Computed values

Ga2TeS4 [No. 87], Br-for-S substitution / HSE06 / transition level above valence band (+1/-1) 1.60 eV / transition level below conduction band (+1/-1) 0.98 eV